First-principles data

| Crystal | Symmetry | Method | Remark | Result |
|---|---|---|---|---|
| Rb4CoNi3F12 | R-3m, rhombohedral | PBE+U | another spin order may be lower | net moment per formula unit 3.0 μB |
| Ni2SnO4 | Fd-3m, cubic | r²SCAN | not the ground state | total magnetic moment 4.00 μB/formula unit |
| GeH2Cl2 | Cmc2_1, orthorhombic | rev-vdW-DF2 | - | magnetic moment per formula unit 0.00 μB |
| Th(SO4)F2 | C2/c, monoclinic | r²SCAN | - | total magnetic moment per formula unit 0.00 μB |
| lanthanum ferrite | Pm-3m, cubic | GGA-PBEsol | another spin order may be lower | magnetic moment 2.86 μB/formula unit |
| Zn2In2S5 | R3m, rhombohedral | r²SCAN+rVV10 | - | total magnetic moment per formula unit 0.00 μB |
| EuTl3 | Pm-3m | GGA-PBE | - | total spin moment per formula unit 0.00 μB |
| CsTi2W5Si14N28 | Pm, monoclinic | r²SCAN | - | net magnetic moment 0.00 μB/formula unit |
| ScHfSb | I4/mmm, tetragonal | r²SCAN | - | net magnetic moment 0.00 μB/formula unit |
| Tl2MnCl2Br4 | I4/mmm, tetragonal | HISS | other calculations of this phase find no net moment | total spin moment 3.00 μB/formula unit |
| Ca5Nb5O17 | Pnnm, orthorhombic | r²SCAN | - | total magnetic moment 0.00 μB/formula unit |
| In4SnS4 | Pa-3, cubic | HSE | - | total magnetic moment 0.00 μB per formula unit |
| MgCdTeS | P3m1, trigonal | r²SCAN+rVV10 | - | magnetic moment 0.00 μB per formula unit |
| Hf4MnCu | P4/mmm, tetragonal | GGA-PBEsol | - | total magnetic moment 0.33 μB/formula unit |
| GaCoF6 | R-3, rhombohedral | rMS-RPBEl | another spin order may be lower | net moment per formula unit 4.0 μB |
| VWS2Te2 | P3m1 | BEEF-vdW | another spin order may be lower | magnetic moment per formula unit 0.83 μB |
| VCo3Ga2 | Cmmm, orthorhombic | GGA-PBEsol | another spin order may be lower | net moment 1.88 μB per formula unit |
| Mn2CrSbO6 | P-1, triclinic | r²SCAN+U | - | magnetic moment per formula unit 0.00 μB |
| nickel bromide | R-3m, rhombohedral | GGA-PBE | - | magnetic moment per formula unit 0.00 μB |
| MnFePtPd | Pmmm, orthorhombic | GGA-PBEsol | not the ground state | net moment 7.24 μB per formula unit |
| SrCoSi | P4/nmm, tetragonal | GGA-PBEsol | - | total spin moment 0.00 μB per formula unit |
| Tl2PuS3 | P2_1/m, monoclinic | r²SCAN+rVV10 | - | magnetic moment 0.00 μB per formula unit |
| InCoAu2Sn2 | Immm, orthorhombic | GGA-PBE | another spin order may be lower | total spin moment per formula unit 1.20 μB |
| Cs2FeH4 | I4/mmm, tetragonal | HSE12s | another spin order may be lower | total magnetic moment 3.98 μB/formula unit |
| TiCd3 | P63/mmc | r²SCAN | the magnetic order is undecided | net moment 1.47 μB/formula unit |
| MoBr4Cl | P-1 | r²SCAN+U+rVV10 | - | total spin moment per formula unit 1.00 μB |
| sodium monouranate | Pccn, orthorhombic | r²SCANh | - | net magnetic moment 0.00 μB/formula unit |
| In24Al7BiP32 | P-43m, cubic | r²SCANh | - | net moment 0.00 μB/formula unit |
| MnIn2 | P4/mmm, tetragonal | HSE | other calculations of this phase find no net moment | total magnetic moment 3.79 μB per formula unit |
| BaCrO2 | P4/mmm | GGA-PBEsol | - | net magnetic moment 0.00 μB per formula unit |
| HgPtO2 | C2/m | r²SCAN+rVV10 | - | net moment 0.00 μB/formula unit |
| Tl2SrTe2 | P-3m1, trigonal | r²SCAN | - | total spin moment 0.00 μB/formula unit |